First-principles data

Calculations on SrHfGe2O6 (F-43m, No. 216) with MACE-MPA-0 (machine-learned potential) yield a frequency of the lowest Γ-point optical mode (negative values denote imaginary frequencies) of -195.9 cm^-1.
Calculations on HfTiSi2O8 (I-4m2, No. 119) with PBEsol yield a frequency of the lowest Γ-point optical mode (negative values denote imaginary frequencies) of 129.5 cm^-1, an isotropic average of the lattice thermal conductivity tensor at 300 K of 9.939 W m-1 K-1, a κ_L (⊥ c, 300 K) of 10.01 W m-1 K-1, a c-axis lattice thermal conductivity at 300 K of 9.797 W m-1 K-1 and a mean phonon thermal conductivity κ_ph at 300 K, excluding phonon-isotope scattering of 9.988 W m-1 K-1.
Calculations on antiperovskite Mn3InN (Pm-3m) with PBEsol yield a frequency of the lowest Γ-point optical mode (negative values denote imaginary frequencies) of 152.2 cm^-1.
Calculations on Cu2Al2SeS3 (C2, No. 5) (uniaxially strained by +2% along [010]) with r2SCAN yield a frequency of the lowest Γ-point optical mode (negative values denote imaginary frequencies) of 75.94 cm^-1.